r²SCAN+SOC gives monoclinic ZnSiP in C2/m, No. 12 (remark: The undoped crystal's own electrons and holes change the coefficient by 10 μV/K or more up to 10¹⁹ per cm³ at 300 K, up to 10²⁰ at 600 K and up to 10²⁰ at 900 K, and the second set's often at heavier doping and lower temperature too. Those values, of which some even have their sign reversed, hang on the overlap, and on giving electrons and holes the same relaxation time. r2SCAN can close a real gap. HSE06 gives these bands a gap of 0.37 eV) a undoped carriers of each sign (300 K) of 7.1e+18 per cm³, a undoped carriers of each sign (600 K) of 1.9e+19 per cm³ and a undoped carriers of each sign (900 K) of 3.8e+19 per cm³. HSE06+SOC predicts that monoclinic SnP4 in P21/c, No. 14 has a undoped carriers of each sign (300 K) of 1.1e+20 per cm³, a undoped carriers of each sign (600 K) of 1.7e+20 per cm³ and a undoped carriers of each sign (900 K) of 2.5e+20 per cm³. r²SCAN+SOC gives rhombohedral NaCd4P3 in R-3m, No. 166 (remark: The undoped crystal's own electrons and holes change the coefficient by 10 μV/K or more up to 10¹⁸ per cm³ at 600 K and up to 10¹⁹ at 900 K, and the second set's often at heavier doping and lower temperature too. Those values, of which some even have their sign reversed, hang on the gap, and on giving electrons and holes the same relaxation time. r2SCAN usually makes a gap too narrow. HSE06 gives these bands a gap of 0.65 eV) a undoped carriers of each sign (300 K) of 2.1e+15 per cm³, a undoped carriers of each sign (600 K) of 2.9e+17 per cm³ and a undoped carriers of each sign (900 K) of 2.2e+18 per cm³. r²SCAN+SOC gives tetragonal PbPdF4 in I4/mcm, No. 140 (remark: The undoped crystal's own electrons and holes change the coefficient by 10 μV/K or more up to 10¹⁹ per cm³ at 900 K, and the second set's often at heavier doping and lower temperature too. Those values, of which some even have their sign reversed, hang on the gap, and on giving electrons and holes the same relaxation time. r2SCAN usually makes a gap too narrow. HSE06 gives these bands a gap of 2.87 eV; The holes are so heavy that they may hop rather than move in bands, which the calculation assumes) a undoped carriers of each sign (900 K) of 2.8e+17 per cm³. r²SCAN+SOC predicts that kermesite (antimony oxysulfide) has a undoped carriers of each sign (900 K) of 2.1e+16 per cm³. HSE06+SOC predicts that monoclinic Cu3POSe3 in Cm, No. 8 has a undoped carriers of each sign (600 K) of 1e+14 per cm³ and a undoped carriers of each sign (900 K) of 1.5e+16 per cm³. HSE06+SOC gives orthorhombic Ag2HgSiS4 in Pmn21, No. 31 a undoped carriers of each sign (900 K) of 1.3e+15 per cm³. HSE06+SOC gives hexagonal WAl5 in P6322, No. 182 a undoped carriers of each sign (300 K) of 2.9e+21 per cm³, a undoped carriers of each sign (600 K) of 2.9e+21 per cm³ and a undoped carriers of each sign (900 K) of 2.9e+21 per cm³.